Computed values

According to SevenNet-0+D3(BJ) (machine-learned potential), ordered CsLaS0.5Se1.5 in No. 156 has a unit cell volume of 276.7 Å³, a number of atoms in the cell of 8 and a volume per atom of 34.59 Å³.
According to LDA, bcc Sn in No. 229 has a conventional cell volume (2 atoms) of 50.70 Å³.
At the r2SCAN+D3(BJ) level, Nb2TiN3 in Immm shows a unit cell volume of 122.4 Å³ and a number of atoms in the cell of 12.
At the r2SCAN level, Mo3GeB4 in No. 187 shows a unit-cell volume of 83.92 Å³ and a number of formula units Z of 1.
According to MACE-MPA-0 (a learned potential that was trained on PBE), at its own relaxed structure and not DFT's, CaF2-type CoSi2 has a unit cell volume (12 atoms) of 155.6 Å³.
At the r2SCAN level, CdZn3Te4 in No. 115 shows a cell volume V of 241.2 Å³, a number of formula units Z of 1 and a volume per atom of 30.15 Å³.
According to TM, BeOsGe in No. 107 has a conventional cell volume of 71.89 Å³ and a number of formula units Z of 2.
At the PBEsol level, NiAl3 in No. 63 shows a unit cell volume of 231.1 Å³ and a number of formula units Z of 4.